Calculated properties

Task: estimate the HSE06 + SOC result for holes in α-BeH2 [Ibam].
Answer: maximum power factor per unit relaxation time (PF/τ) at 300 K 24 ×10¹⁰ W/(m K² s), maximum power factor per unit relaxation time (PF/τ) at 600 K 52 ×10¹⁰ W/(m K² s) and maximum power factor per unit relaxation time (PF/τ) at 900 K 72 ×10¹⁰ W/(m K² s)